First-principles data

Task: estimate the DFT-LDA result for ZrTiS4 (space group P-3m1).
Answer: unit cell volume 115.1 Å³ and number of atoms in the cell 6

Task: estimate the DFT-LDA result for Pb$_3$GeTe$_4$ (space group P4/mmm).
Answer: unit cell volume 244.8 Å³ and number of atoms in the cell 8

Task: estimate the hybrid DFT (HSE06) result for CsPbF$_3$ (space group R3c).
Answer: unit cell volume (hexagonal axes) 684.3 Å³ and number of atoms in the cell 30

Task: estimate the DFT (PBE) result for w-AlN.
Answer: unit cell volume 42.48 Å³, number of atoms in the cell 4 and volume per atom 10.62 Å³

Q: What does DFT (r2SCAN) give for Zr3Ti3GaBi2 (space group P-62m)?
A: The unit cell volume (9 atoms) is 186.7 Å³.

Task: estimate the EAM (force field) result for Cu$_5$Co$_3$ (space group P$\bar{6}$m2).
Answer: unit cell volume 102.3 Å³ and number of formula units Z 1

Q: What does DFT (PBEsol) give for In$_3$As$_2$Sb (space group I$\bar{4}$m2)?
A: The unit cell volume is 360.8 Å³, the number of formula units Z is 2 and the volume per atom is 30.07 Å³.

Task: estimate the PET-OMat-S (machine-learned potential) result for Cu4LiAl (space group C2/m).
Answer: unit cell volume (Z = 2) 147.9 Å³ and volume per atom 12.33 Å³

Q: What does DFT (PBEsol) give for WRhNi$_2$ (space group P4/mmm)?
A: The unit cell volume (Z = 1) is 49.66 Å³ and the volume per atom is 12.42 Å³.

Q: What does DFT-LDA give for AsTe (space group P6$_3$/mmc)?
A: The unit cell volume (4 atoms) is 99.54 Å³.

Q: What does GFN1-xTB (tight binding) give for CuAu-ordered Ga$_2$PAs?
A: The unit cell volume is 92.68 Å³ and the number of formula units Z is 1.

Task: estimate the DFT (PBEsol) result for Mg$_2$Sb$_3$As (space group Cm).
Answer: unit cell volume 945.8 Å³, number of formula units Z 6 and volume per atom 26.27 Å³